Task: estimate the DFT (r2SCAN) result for Ba3Fe4Zn2As4P2 [I4/mmm].
Answer: cell volume (30 atoms) 638.4 Å³ and volume per atom 21.28 Å³

Q: What does DFT (r2SCAN) give for Sc2Ni9Zn [P4/mmm]?
A: The cell volume is 143.3 Å³ and the number of formula units Z is 1.

Task: estimate the DFT (LDA) result for RuCu₈ [I4/mmm, #139].
Answer: cell volume 203.4 Å³, number of formula units Z 2 and volume per atom 11.30 Å³

Q: What does DFT-PBE give for ordered LuGa₀.₅Al₀.₅O₃ [R3, #146]?
A: The cell volume (hexagonal axes) is 340.1 Å³ and the number of atoms in the cell is 30.